Computed values

- Cd2ClI5Mn (Cm), uniaxially strained by +3% along [100], zero transverse strain: r2SCAN+rVV10 lowest optical phonon at the zone centre (negative if imaginary) 37.50 cm⁻¹
- thallium indium disulfide-III, electrons as charge carriers: HSE06+SOC highest power factor over relaxation time (with a coefficient of at least 100 microvolt per K, 900 K) 21 ×10¹⁰ W/(m K² s)
- Rh2Si3Y3 (Cmcm): DFT (r2SCAN) shear modulus 68.8 GPa, Young's modulus 172 GPa, Poisson ratio 0.25, density 6.04 g/cm³, hydrostatic bulk modulus 115 GPa, universal anisotropy index 0.14
- Y3TaO7 (C2221), (011) surface, ending in 2 O over O, from the bulk band edges: DFT (r2SCAN) surface ionization energy 6.53 eV
- manganese phosphorus trisulfide (C2/m), T = 600 K: r2SCAN+rVV10 cubic forces at classical thermal displacements percent of harmonic 23, four phonon percent of heat carrying phonons scattering 13, tunnelling percent of conductivity 9
- CuAu5As2 (I4/mmm): DFT-PBEsol volume 27.6 Å³ per atom
- B2Mo2Rh (Pnnm), (210) face: DFT (r2SCAN) work function 4.27 eV
- BrCIN2Sr2 (Cm), using the Ba2CN2BrI cell parameters: HSE06+BSE binding energy of the lowest direct exciton 1.028 eV, refractive index at 589 nm with excitons 1.984
- Mn5Si2V (R-3m): DFT (r2SCAN) unscreened plasma energy of free electrons 2.50 eV, least unscreened plasma energy over polarisations 2.38 eV, lowest plasmon 22.07 eV, sunlight absorbed by an opaque piece 47 %, daylight through a 10 nm film 15 %, width of hyperbolic range 0.00 eV
- Ge2MoO6 (C2/c): hybrid DFT (HSE06) sizes of the largest moments within atomic spheres (Mo) 1.05 μB
- MgO12P3Ti2 (R-3c), (11-26) face, terminated by O (out of 4 O) over 2 O, O (out of P2O), 2 Ti, PO3, half a layer of Mg, 2 P (out of P2O), 3 O (out of 4 O) and O: DFT (r2SCAN) mean surface energy 0.79 J/m², mean tensile surface stress averaged over directions 0.7 N/m
- GaAlP2 (R3m), P on Al's site, in the growth that favours it most: r2SCAN with HSE06 band edges formation energy with Fermi level at valence band top (charge +2) -0.45 eV, formation energy with Fermi level at valence band top (charge +1) 0.72 eV, formation energy with Fermi level at valence band top (charge 0) 2.16 eV, formation energy with Fermi level at valence band top (charge -1) 4.25 eV, formation energy with Fermi level at valence band top (charge -2) 6.83 eV